Computed values

compound, space group, theory, remark, result
V3NbO10, "Pm, monoclinic", MACE-MPA-0 (machine-learned potential), doubtful: it relaxed to a cell whose proportions differ from the given one's by over 8%, volume of the unit cell (14 atoms) 227.1 Å³
Cu2CaSiS4, "I-42m, tetragonal", r2SCANh, -, volume of the unit cell (16 atoms) 312.9 Å³
PtY3, "Pnma, orthorhombic", PBEsol, -, volume of the unit cell 426.0 Å³; number of atoms in the cell 16
Tl2Ca6O, "Fm-3m, cubic", HISS, -, volume of the unit cell 998.2 Å³; number of formula units Z 4
Pd3P, "Pnma, orthorhombic", PBEsol, -, volume of the unit cell (Z = 4) 228.2 Å³
TiGe2, Immm, optB88-vdW, -, volume of the unit cell 102.4 Å³; number of formula units Z 2; volume per atom 17.07 Å³
rock-salt HfC, "Fm-3m, cubic", HSE06, -, volume of the unit cell 99.99 Å³; number of atoms in the cell 8; volume per atom 12.50 Å³
Ga2ZnS4, "Ama2, orthorhombic", PET-OMAD-S (machine-learned potential), -, volume of the unit cell 572.9 Å³; number of atoms in the cell 28